DFT results

r2SCAN+U run on rhombohedral manganese aluminum titanium oxide (MnAl2TiO6) (R3), at 600 K finished: size of cubic forces relative to harmonic forces in per cent for classical thermal motion = 18, 100 × τ_4ph⁻¹/τ_total⁻¹ for heat-carrying modes = 8, coherences' conductivity κC as a percentage of total lattice thermal conductivity = 18
DFT-r2SCAN run on cubic barium holmium niobate (Ba2HoNbO6) (Fm-3m) finished: principal EFG component Vzz at the Ba site = 0.00 ×10²¹ V/m², principal EFG component Vzz at the Ho site = 0.00 ×10²¹ V/m², principal EFG component Vzz at the Nb site = 0.00 ×10²¹ V/m², principal EFG component Vzz at the O site = -1.16 ×10²¹ V/m², O quadrupolar asymmetry parameter ηQ = 0.00, size of the O NMR quadrupolar coupling CQ = 0.721 MHz
DFT-PBEsol run on tetragonal beryllium cadmium telluride (Be4CdTe5) (I-4m2), -1.6% uniaxial strain along [001] finished: lowest ω_opt(Γ) (< 0 if imaginary) = 39.51 cm-1
HSE06 with spin–orbit coupling run on tetragonal barium bismuth oxide (Ba3Bi2O6) (I4/mmm) finished: intrinsic electrical conductivity divided by the relaxation time at 600 K = 0.00084 ×10¹⁸ per Ω m s, intrinsic electrical conductivity divided by the relaxation time at 900 K = 0.032 ×10¹⁸ per Ω m s
r2SCAN+rVV10 run on antifluorite Li2O(111)/cubic CeO2(111) junction finished: work per unit area to separate the interface into two free surfaces = 0.491 J/m2, d_min (film–substrate) = 2.05 Å, interface dipole potential step ΔV = -0.582 eV
DFT-r2SCAN run on half-Heusler TiPtSn, at 600 K finished: phonon thermal conductivity = 8.7 W/m·K, κL (isotopically pure) = 8.8 W/m·K, lattice thermal conductivity of a polycrystal with 100 nm grains = 4.8 W/m·K, lattice contribution to the thermal diffusivity = 4.2 mm²/s, isochoric heat capacity per unit volume = 2.06 MJ/(m³ K), heat-capacity-weighted anharmonic phonon linewidth as a percentage of frequency = 1.2
DFT-r2SCAN run on Sc3MgRu4 (R-3m) finished: ε1 at 633 nm = -5.8, imaginary part of the relative permittivity at 633 nm = 5.6
DFT-r2SCAN run on tetragonal lanthanum indium germanide (La5In4Ge) (P4/mmm) finished: DOS at the Fermi level = 0.49 per eV per atom
DFT-r2SCAN run on (1 0 1) tetragonal Sc5BSe4 surface (I4/m), top layer Sc, then Se and, on the other side, top layer Se, then Sc finished: average surface energy = 1.07 J/m2, mean tensile surface stress τ (in-plane average) = 0.9 N/m
r2SCAN+rVV10 with HSE06 band edges run on monoclinic LaInGeS4 (P21), Fe_Ge, in the growth that favours it most finished: charge-state +2 formation energy (EF at the VB maximum) = 0.83 eV, charge-state +1 formation energy (EF at the VB maximum) = 0.76 eV, charge-state 0 formation energy (EF at the VB maximum) = 1.07 eV, charge-state -1 formation energy (EF at the VB maximum) = 1.50 eV, charge-state -2 formation energy (EF at the VB maximum) = 3.05 eV, charge-state -3 formation energy (EF at the VB maximum) = 5.28 eV
r2SCAN+rVV10 run on monoclinic SiTeI (C2/m) finished: formation energy relative to the convex hull = 25 meV per atom, cohesive energy (E_coh) = 3.13 eV/atom, D_calc = 4.43 g/cm^3, energy of formation including the spin-orbit interaction = -0.193 eV/atom
TM run on rhombohedral intermetallic CaZn2Ga (R-3m) finished: heat of formation = -0.19 eV/atom